DFT results

DFT-r2SCAN predicts that Li2PdAuCd4 [P4/mmm] has a colour CIELAB (L*) of 89, a colour CIELAB (a*) of 1, a colour CIELAB (b*) of 28 and a colour CIELAB (C*) of 28.

DFT-r2SCAN gives Mg4Pd2InAl [P-6m2] a colour CIELAB (L*) of 81, a colour CIELAB (a*) of 3, a colour CIELAB (b*) of 7 and a colour CIELAB (C*) of 7.